Computed values

[HSE06+SOC] BiB2O4F (P32), electrons: Seebeck coefficient α for a doping density of 1e+18/cm³ at 300 K = -685 μV K⁻¹, Seebeck coefficient α for a doping density of 1e+19/cm³ at 300 K = -487 μV K⁻¹, Seebeck coefficient α for a doping density of 1e+20/cm³ at 300 K = -289 μV K⁻¹, Seebeck coefficient α for a doping density of 1e+21/cm³ at 300 K = -97 μV K⁻¹
[r2SCAN+SOC] Ag2CaSiTe4 (I-42m), free holes: Seebeck coefficient α for a doping density of 1e+18/cm³ at 300 K = 492 μV K⁻¹, Seebeck coefficient α for a doping density of 1e+19/cm³ at 300 K = 297 μV K⁻¹, Seebeck coefficient α for a doping density of 1e+20/cm³ at 300 K = 133 μV K⁻¹, Seebeck coefficient α for a doping density of 1e+21/cm³ at 300 K = 52 μV K⁻¹